Q: What does r2SCAN+rVV10 give for In2TaF8 (space group No. 2)?
A: The In 5s partial density of states at the Fermi level per eV per In atom is 0.55, the In 5p partial density of states at the Fermi level per eV per In atom is 0.095, the Ta 5d partial density of states at the Fermi level per eV per Ta atom is 0.062 and the F 2p partial density of states at the Fermi level per eV per F atom is 0.032.

Q: What does r2SCAN with HSE06 band edges give for a native Rb interstitial (Rb_i) in RbHfF5 (space group No. 64) (remark: further charges may be stable)?
A: The ZPL (h⁺ capture at q = 0) is 7.39 eV, the reorganization energy for hole capture by the q = 0 defect is 1.58 eV, the mean phonon energy of the q → q + 1 hole-capture transition with q = 0 is 54 meV, the classical energy barrier for hole capture by multiphonon emission at charge 0 is 5.35 eV, the photoluminescence peak energy for radiative recombination of a valence-band hole with the defect in charge state 0 is 5.81 eV and the photoluminescence linewidth at 300 K for recombination of a valence-band hole with the defect in charge state 0 is 0.78 eV.

Task: estimate the r2SCAN+U result for Li6CoBr8 (space group Fm-3m).
Answer: largest local spin moment inside an integration sphere 2.68 μB

Q: What does r2SCAN meta-GGA give for ScCu6Au6 (space group No. 71)?
A: The volume per atom is 15.2 A^3/atom.

Task: estimate the r2SCAN+rVV10 result for glassy Si0.81Ba0.19OxNy (N/(N+O) = 0.77) (remark: a learned potential made the glass).
Answer: average Z*(Ba) 2.73 e, average Z*(N) -2.39 e, average Z*(O) -2.05 e and average Z*(Si) 3.07 e

Task: estimate the r2SCAN meta-GGA result for C36 Laves phase HfZn2.
Answer: average phonon frequency of the Hf atoms 107 cm-1 and average phonon frequency of the Zn atoms 157 cm-1

Q: What does r2SCAN+rVV10 give for RbBeI3 (space group No. 12)?
A: The Be quadrupolar coupling magnitude is 0.201 MHz and the highest pure quadrupole resonance frequency of beryllium is 0.108 MHz.

Task: estimate the r2SCAN+rVV10 result for Sr2ErPaBi4 (space group No. 10).
Answer: volume per atom 34.5 A^3/atom

Task: estimate the HSE06 hybrid DFT result for CoMnSc2O6 (space group No. 14).
Answer: calculated electronic band gap 2.79 eV

Task: estimate the r2SCAN meta-GGA result for Gd2MgBe2Si2O10 (space group No. 14).
Answer: E_f -3.32 eV/atom

Task: estimate the r2SCAN with spin–orbit coupling result for Sr2CrF8 (space group No. 12).
Answer: spin-only saturation magnetization μ₀M_s 0.14 T

Q: What does DFT (PBEsol) give for Ag2NaNbSe4 (space group I-42m) (on the lattice of K2NaNbSe4) (remark: without LO-TO splitting)?
A: The maximum zone-center phonon frequency (no LO-TO splitting) is 260 cm-1.

Task: estimate the r2SCAN meta-GGA result for Zr3Cu4Si2 (space group No. 189).
Answer: K0 150 GPa

Q: What does r2SCAN meta-GGA give for Rh3H8 (space group No. 221)?
A: The R(450 nm) is 42 %, the R(550 nm) is 51 %, the R(633 nm) is 57 % and the R(650 nm) is 62 %.

Task: estimate the r2SCAN with HSE06 band edges result for Zn on Mg's site in MgZn2N2 (space group P-3m1) (in equilibrium with the phases into which the crystal would decompose).
Answer: formation energy ΔEf with the Fermi level at the center of the bandgap 0.74 eV

Task: estimate the r2SCAN+rVV10 result for Th5Ir2H8O6 (space group No. 139).
Answer: shear modulus G 59 GPa and Young's modulus (Y) 159 GPa

Q: What does r2SCAN+rVV10 give for C38H34N6 (space group No. 2)?
A: The VB1–VB2 splitting is 0.22 eV.

Task: estimate the r2SCAN+rVV10 result for WB(112) [I41/amd] covered by HoS(100) [Fm-3m].
Answer: work of interfacial separation 2.14 J/m2, minimum interfacial distance 2.41 Å and contact potential difference Φ(film) − Φ(substrate) -2.51 eV

Q: What does r2SCAN+rVV10 give for the Ba3S4I2 (11-1) surface (space group No. 15) (top layer I, then Ba, from the bulk band edges)?
A: The surface EA is 2.55 eV.

Task: estimate the r2SCAN meta-GGA result for V8Cr (space group I4/mmm).
Answer: largest local spin moment inside an integration sphere 0.82 μB

Q: What does r2SCAN with HSE06 band edges give for C replacing N (C_N) in GaAl2N3 (space group No. 9) (4a site (0.37, 0.41, 0.12), most favorable growth conditions for the defect)?
A: The formation energy ΔEf with the Fermi level at the center of the bandgap is 2.63 eV.

Q: What does r2SCAN+U and HSE06 give for MgInCrO4 (space group No. 91)?
A: The static εr is 9.6.

Q: What does r2SCAN meta-GGA give for YMnCuGe2 (space group I-4m2)?
A: The Vzz(Cu) is 0.64 ×10²¹ V/m², the EFG asymmetry parameter η at the Cu site is 0.00, the Cu quadrupolar coupling magnitude is 3.41 MHz, the highest pure quadrupole resonance frequency of copper is 1.70 MHz, the Vzz(Ge) is -7.10 ×10²¹ V/m² and the EFG asymmetry parameter η at the Ge site is 1.

Q: What does r2SCAN meta-GGA give for Y2AuGa2 (space group No. 12)?
A: The elastic tensor component C11 is 157 GPa, the elastic tensor component C12 is 55.6 GPa, the elastic tensor component C13 is 51.3 GPa, the elastic tensor component C22 is 163 GPa, the elastic tensor component C23 is 58.3 GPa and the elastic tensor component C33 is 136 GPa.